First-principles data

| formula | symmetry | theory | result |
|---|---|---|---|
| LaYAl2 | Fm-3m | r²SCAN | avg. Bader charge (La) 1.01 e; avg. Bader charge (Y) 1.41 e; avg. Bader charge (Al) -1.21 e |
| HfGeSe | P4/nmm, tetragonal | r²SCAN | avg. Bader charge (Hf) 1.79 e; avg. Bader charge (Ge) -0.66 e; avg. Bader charge (Se) -1.13 e |
| Ru6Ti5Zr | Immm, orthorhombic | r²SCAN | avg. Bader charge (Zr) 1.54 e; avg. Bader charge (Ti) 1.45 e; avg. Bader charge (Ru) -1.46 e |
| AlAg2Ca | Pnma, orthorhombic | r²SCAN | avg. Bader charge (Ca) 1.40 e; avg. Bader charge (Ag) -1.14 e; avg. Bader charge (Al) 0.88 e |
| Zn4PbSiTeO10 | Pnma, orthorhombic | r²SCAN | avg. Bader charge (Pb) 1.47 e; avg. Bader charge (Zn) 1.36 e; avg. Bader charge (Si) 3.30 e; avg. Bader charge (Te) 3.45 e; avg. Bader charge (O) -1.37 e |
| Fe3Rh4Si | I4/mmm | r²SCAN | avg. Bader charge (Fe) 0.69 e; avg. Bader charge (Rh) -0.69 e; avg. Bader charge (Si) 0.68 e |
| FeKPO4 | P21/c, monoclinic | r2SCAN+U | avg. Bader charge (K) 0.88 e; avg. Bader charge (Fe) 1.48 e; avg. Bader charge (P) 3.86 e; avg. Bader charge (O) -1.56 e |
| NaCsGe2 | P21/c, monoclinic | r²SCAN | avg. Bader charge (Cs) 0.71 e; avg. Bader charge (Na) 0.81 e; avg. Bader charge (Ge) -0.76 e |